Simulation summary

TlGaTe2 [#140]
functional: HSE06
unit cell volume: 508.0 Å³
number of formula units Z: 4

YAuGe [#186]
functional: PBEsol
unit cell volume: 121.9 Å³
number of formula units Z: 2
volume per atom: 20.31 Å³

LaAgGeS4 [Ama2]
functional: r2SCAN
unit cell volume (28 atoms): 650.2 Å³

Al3InAsBi3 [Pmm2]
functional: r2SCAN
unit cell volume (Z = 1): 249.2 Å³
volume per atom: 31.14 Å³

NbNF [#31]
functional: SevenNet-0 (machine-learned potential)
unit cell volume (6 atoms): 79.76 Å³

LuAlO3 [P63/mmc]
functional: r2SCAN
unit cell volume: 112.9 Å³
number of formula units Z: 2

Cs2KRhF6 [Fm-3m]
functional: SevenNet-l3i5 (machine-learned potential)
unit cell volume: 788.7 Å³
number of formula units Z: 4

Li3LaP2 [#164]
functional: LDA
unit cell volume (6 atoms): 101.3 Å³

IrSb3 [Im-3]
functional: optB88-vdW
unit cell volume (Z = 8): 858.1 Å³

Fe3Zn [#139]
functional: vdW-DF-cx
unit cell volume (8 atoms): 92.51 Å³
volume per atom: 11.56 Å³

WSTe [#51]
functional: r²SCAN+D3(BJ)
unit cell volume: 261.4 Å³
number of formula units Z: 4
volume per atom: 21.78 Å³

Ti5WZn2 [#139]
functional: PET-OMAD-S (machine-learned potential)
unit cell volume: 247.8 Å³
number of formula units Z: 2

Rh2InGe [#59]
functional: PBEsol
unit cell volume (Z = 2): 135.2 Å³
volume per atom: 16.90 Å³

TlAsSe2 [#14]
functional: rev-vdW-DF2
unit cell volume: 1772 Å³
number of atoms in the cell: 64

LaO(ClO2) [#54]
functional: r²SCAN+rVV10
unit cell volume (Z = 4): 310.0 Å³

NaLiTe [#129]
functional: rSCAN
unit cell volume (Z = 2): 151.1 Å³
volume per atom: 25.18 Å³